According to DFT (r2SCAN), orthorhombic Ti2BiSb3 (Fmm2, orthorhombic) has a unit cell volume (24 atoms) of 536.2 Å³ and a volume per atom of 22.34 Å³.